| Formula | Symmetry | Theory | Remark | Result |
|---|---|---|---|---|
| Mg4CaBaP4 | P2/m | GGA-PBEsol | - | unit-cell volume 230.1 Å³; number of formula units Z 1 |
| Au2Ge2BiSb | Pm | HSEsol | doubtful: it relaxed to a cell whose proportions differ from the given one's by over 8% | volume of the conventional unit cell 132.0 Å³; number of formula units Z 1 |
| MgBO2F | Pca21 | r²SCAN | - | volume of the conventional unit cell (Z = 4) 199.2 Å³ |
| Mg5S3SeTe | Imm2 | DFT-LDA | - | cell volume (20 atoms) 500.0 Å³ |
| MnCd2S3 | P6_3mc | MACE-MPA-0 (machine-learned potential) | not the ground state | cell volume 299.9 Å³; number of atoms in the cell 12 |
| Cs2Tl3I2Br3 | C2/m | HSE | - | unit-cell volume 930.5 Å³; number of formula units Z 2 |
| Ag3PdMn10 | P6_3/mmc | GGA-PBE | - | conventional cell volume (Z = 2) 463.7 Å³ |
| Be2Fe3Nb3B | P-62m | r²SCAN | - | cell volume (9 atoms) 105.8 Å³; volume per atom 11.76 Å³ |
| V2KCsN4 | I-4m2 | r²SCAN | - | unit cell volume 282.7 Å³; number of atoms in the cell 16 |
| Rh3GaC | Pm-3m | HSE | - | volume of the unit cell 63.68 Å³; number of atoms in the cell 5; volume per atom 12.74 Å³ |
| Ag2P2S3Te3 | Cm | MACE-MPA-0 (machine-learned potential) | - | unit cell volume (20 atoms) 536.0 Å³ |
| Sn2TiS2Te4 | C2/m | rev-vdW-DF2 | - | volume of the unit cell 493.3 Å³; number of atoms in the cell 18; volume per atom 27.41 Å³ |
| MoFe4Li2O8 | C2/m | r²SCAN+U | - | conventional cell volume (30 atoms) 309.0 Å³; volume per atom 10.30 Å³ |
| As2Ga2AlSb5 | R3m | HSE | - | unit-cell volume (hexagonal axes) 938.5 Å³; number of atoms in the cell 30; volume per atom 31.28 Å³ |
| Nb4C3N | P-6m2 | PET-OMat-S (machine-learned potential) | - | conventional cell volume (8 atoms) 92.76 Å³; volume per atom 11.59 Å³ |
| Co2FeMo6B6 | Immm | r²SCAN | - | unit cell volume (Z = 2) 306.3 Å³ |
| Ni4IrW | F-43m | MACE-MPA-0 (machine-learned potential) | - | volume of the conventional unit cell 288.5 Å³; number of formula units Z 4 |
| Ga2La | Imma | r²SCAN | - | conventional cell volume 274.6 Å³; number of formula units Z 4; volume per atom 22.88 Å³ |
| VTi4O8 | P1 | r²SCAN+U | - | cell volume (13 atoms) 149.4 Å³; volume per atom 11.49 Å³ |
| lithium aluminum oxide | I-42d | r²SCAN+rVV10 | - | unit cell volume 159.7 Å³; number of formula units Z 4 |
| BaSr3Pd | I4mm | GGA-PBEsol | - | unit-cell volume (10 atoms) 448.1 Å³ |
| In7N2P5 | I-4m2 | GFN1-xTB (tight binding) | - | cell volume (Z = 2) 665.8 Å³ |
| NaLaOS | P4/nmm | GGA-PBEsol | - | unit cell volume 154.6 Å³; number of atoms in the cell 8 |
| Mg3SrS4 | Cmmm | BEEF-vdW | - | unit cell volume (16 atoms) 327.6 Å³ |